Calculations on rhombohedral ScLiSeS (R3m, no. 160) with r2SCAN meta-GGA yield an average electron effective mass of 0.62 m0.